Simulation summary

| formula | space group | case | functional | remark | result |
|---|---|---|---|---|---|
| Er2MgSe4 spinel | - | interstitial magnesium (Mg_i) | r2SCAN+rVV10 with HSE06 band edges | further charges may be stable; 4f levels left out | ε(2+/+) − Ev 2.04 eV; Ec − ε(2+/+) 0.14 eV; ε(+/0) − Ev 2.15 eV; Ec − ε(+/0) 0.03 eV |
| GaInO6Zn3 | R3m, #160 | gallium antisite on the indium site (GaIn) | DD-RSH-CAM | further charges may be stable | ε(2+/0) − Ev 0.59 eV; Ec − ε(2+/0) 3.62 eV |
| amorphous Si2N2O | - | Te on Si's site, mean over sites | hybrid DFT (HSE06) | this method failed its lab check in oxides; a learned potential made the glass | ε(0/-) − Ev 3.11 eV; Ec − ε(0/-) 1.58 eV |
| BaF5Ga | P2_12_12_1, #19 | zinc substitutional on gallium (ZnGa) | r2SCAN with HSE06 band edges | further charges may be stable; Its formation energy is below zero at every Fermi level, so either the crystal takes up this defect in bulk, or a competing phase that would limit it isn't listed | ε(0/-) − Ev 3.62 eV; Ec − ε(0/-) 4.92 eV |
| HgSe2Zn | I-42d, #122 | interstitial selenium (Se_i) | r2SCAN+rVV10 with HSE06 band edges | - | ε(2+/+) − Ev 0.26 eV; Ec − ε(2+/+) 0.74 eV; ε(+/0) − Ev 0.40 eV; Ec − ε(+/0) 0.60 eV |
| normal spinel Mg2O4Ti | Fd-3m, #227 | lithium substitutional on magnesium (LiMg) | r2SCAN with HSE06 band edges | further charges may be stable | ε(0/-) − Ev 1.31 eV; Ec − ε(0/-) 4.99 eV |
| o-N4Zr3 | - | hydrogen interstitial (H_i) | hybrid DFT (HSE06) | - | ε(+/-) − Ev 1.84 eV; Ec − ε(+/-) 0.15 eV |
| NdOCl | P4/nmm | O vacancy | DD-RSH-CAM | further charges may be stable; 4f levels left out | ε(2+/+) − Ev 3.95 eV; Ec − ε(2+/+) 3.29 eV; ε(+/0) − Ev 4.91 eV; Ec − ε(+/0) 2.33 eV |
| HfO4Zr | Pc, #7 | strontium substitutional on hafnium (SrHf), modeled as an ordered alloy | DFT (r2SCAN) | the host may rearrange around Sr_Hf(+2); the host may rearrange around Sr_Hf(+1) | ε(2+/+) − Ev 0.00 eV |
| Y4Al2O9 | P21/c | O vacancy, site 4e at 0.08 0.51 0.39 | hybrid DFT (HSE06) | further charges may be stable | ε(2+/+) − Ev 3.57 eV; Ec − ε(2+/+) 2.46 eV; ε(+/0) − Ev 4.53 eV; Ec − ε(+/0) 1.50 eV |
| monoclinic O2Zr | - | fluorine–hydrogen defect pair (F_O–H_i) | PBE0 | - | ε(2+/0) − Ev 4.15 eV |
| MgO4Zn3 | Pmn2_1, #31 | interstitial magnesium (Mg_i) | r2SCAN with HSE06 band edges | further charges may be stable | ε(2+/+) − Ev 2.97 eV; Ec − ε(2+/+) 0.23 eV; ε(+/0) − Ev 3.15 eV; Ec − ε(+/0) 0.06 eV |
| S4SeSr5 | C2/m, #12 | interstitial strontium (Sr_i) | r2SCAN+rVV10 with HSE06 band edges | further charges may be stable | ε(2+/0) − Ev 3.04 eV; Ec − ε(2+/0) 0.25 eV |
| GaInO4Zn | R3m, #160 | missing gallium atom (VGa) | r2SCAN with HSE06 band edges | further charges may be stable | ε(2-/3-) − Ev 2.10 eV; Ec − ε(2-/3-) 0.91 eV |
| Ga2SbP | I-42d | C on Sb's site | hybrid DFT (HSE06) | - | ε(0/-) − Ev 0.03 eV; Ec − ε(0/-) 1.57 eV |
| Se7TeZn8 | F-43m, #216 | lithium substitutional on zinc (LiZn), Wyckoff 16e, x = 0.62, y = 0.62, z = 0.62 | r2SCAN with HSE06 band edges | - | ε(0/-) − Ev 0.10 eV; Ec − ε(0/-) 2.02 eV |
| Sr2ZnP2 | Cmc21 | Li on Zn's site | hybrid DFT (HSE06) | - | ε(0/-) − Ev 0.02 eV; Ec − ε(0/-) 1.52 eV |
| sapphire (Al2O3) | - | chlorine–yttrium defect pair (ClO–YAl) | hybrid DFT (HSE06) | the host may rearrange around Cl_O–Y_Al(-1) | ε(+/-) − Ev 7.90 eV; Ec − ε(+/-) 0.21 eV |
| zinc-blende GeSi | - | nitrogen substitutional on germanium (NGe) | r2SCAN with HSE06 band edges | - | ε(0/-) − Ev 0.62 eV; Ec − ε(0/-) 0.48 eV |
| cubic Ca2Ge | - | missing germanium atom (VGe) | hybrid DFT (HSE06) | further charges may be stable | ε(2+/+) − Ev 0.93 eV; Ec − ε(2+/+) 0.10 eV; ε(+/0) − Ev 1.01 eV; Ec − ε(+/0) 0.02 eV |
| K5Mo4Na3O16 | P1, #1 | interstitial sodium (Na_i) | hybrid DFT (HSE06) | further charges may be stable | ε(+/0) − Ev 5.08 eV; Ec − ε(+/0) 0.80 eV |
| bixbyite O3Sc2 | - | oxygen divacancy (VO–VO) | PBE0 | - | ε(4+/3+) − Ev 3.37 eV; ε(3+/2+) − Ev 3.54 eV; ε(2+/+) − Ev 4.15 eV; ε(+/0) − Ev 4.79 eV; ε(0/-) − Ev 5.65 eV |
| chalcopyrite AlAs2In | - | silicon substitutional on aluminum (SiAl) | r2SCAN+rVV10 with HSE06 band edges | - | ε(+/0) − Ev 1.63 eV; Ec − ε(+/0) 0.01 eV |
| As3LaZn3 | Pnma, #62 | interstitial lanthanum (La_i) | r2SCAN with HSE06 band edges | further charges may be stable | ε(3+/2+) − Ev 0.39 eV; Ec − ε(3+/2+) 0.05 eV; ε(2+/+) − Ev 0.42 eV; Ec − ε(2+/+) 0.02 eV; ε(+/0) − Ev 0.44 eV; Ec − ε(+/0) 0.01 eV |